r2SCAN with HSE06 band edges predicts that substitutional Ge on the In site in ZnInGaO$_4$ (space group R3m) (at the defect's most favorable μ limit) has a formation energy with Fermi level in mid gap of -0.68 eV.

r2SCAN with HSE06 band edges gives substitutional Li on the Zn site in Ca$_5$ZnO$_6$ (space group C2/m) (at the defect's most favorable μ limit) (remark: further charges may be stable) a formation energy with Fermi level in mid gap of -0.62 eV.